KV(HPO3)2 (Cmc2_1) (at a temperature of 300 K) was studied in r2SCAN+U, where its median phonon group velocity (heat-carrying modes, minimum-κ direction) equals 1.9 km s⁻¹. Within r2SCAN+rVV10, RbFeS2 (C2/c) (at a temperature of 300 K) is found to have a median phonon group velocity (heat-carrying modes, minimum-κ direction) of 1.4 km s⁻¹ and a median relaxation time τ of the heat carriers in the most thermally resistive direction of 6.5 ps. VPd2 (Immm) (at a temperature of 600 K) was studied in r2SCAN meta-GGA, where its κ-weighted median phonon group velocity for transport along the most conductive direction equals 1.7 km s⁻¹ and its median lifetime of heat-carrying phonons along the direction of highest thermal conductivity equals 2.6 ps. CdSbS2Cl (Pnma) (at a temperature of 300 K) was studied in r2SCAN meta-GGA, where its κ-weighted median phonon group velocity for transport along the most conductive direction equals 1.5 km s⁻¹ and its median lifetime of heat-carrying phonons along the direction of highest thermal conductivity equals 2.8 ps. manganese iodide (P-3m1) (at a temperature of 300 K) was studied in r2SCAN+U+rVV10, where its κ-weighted median phonon group velocity for transport along the most conductive direction equals 1.3 km s⁻¹ and its median lifetime of heat-carrying phonons along the direction of highest thermal conductivity equals 5.9 ps. α-aluminum arsenate (at a temperature of 300 K) was studied in r2SCAN meta-GGA, where its median phonon group velocity (heat-carrying modes, minimum-κ direction) equals 1.9 km s⁻¹ and its median relaxation time τ of the heat carriers in the most thermally resistive direction equals 9.0 ps. CaLaAgTe3 (P2_1/m) (at a temperature of 300 K) was studied in r2SCAN+rVV10, where its median phonon group velocity (heat-carrying modes, minimum-κ direction) equals 1.0 km s⁻¹ and its median relaxation time τ of the heat carriers in the most thermally resistive direction equals 21 ps. NiPtS4 (P2/m) (at a temperature of 300 K) was studied in r2SCAN+rVV10, where its κ-weighted median phonon group velocity for transport along the most conductive direction equals 2.9 km s⁻¹ and its median lifetime of heat-carrying phonons along the direction of highest thermal conductivity equals 44 ps. InAlSe2 (I4/mcm) (at 300 K) was studied in r2SCAN+rVV10, where its median phonon group velocity (heat-carrying modes, minimum-κ direction) equals 1.2 km s⁻¹ and its median relaxation time τ of the heat carriers in the most thermally resistive direction equals 7.8 ps. KGdPdO3 (C2/m) (at 300 K) was studied in r2SCAN meta-GGA, where its κ-weighted median phonon group velocity for transport along the most conductive direction equals 2.6 km s⁻¹ and its median lifetime of heat-carrying phonons along the direction of highest thermal conductivity equals 11 ps. YSiTe3 (P-31m) (at a temperature of 600 K) was studied in r2SCAN+rVV10, where its median phonon group velocity (heat-carrying modes, minimum-κ direction) equals 1.1 km s⁻¹ and its median relaxation time τ of the heat carriers in the most thermally resistive direction equals 26 ps. Y2Mo4O15 (P2_1/c) (at a temperature of 300 K) was studied in r2SCAN meta-GGA, where its median group velocity of heat-carrying phonons equals 2.1 km s⁻¹.